rev-vdW-DF2 predicts that MoSi2-type Ti2Zn in I4/mmm has a net magnetic moment of 0.00 μB/atom.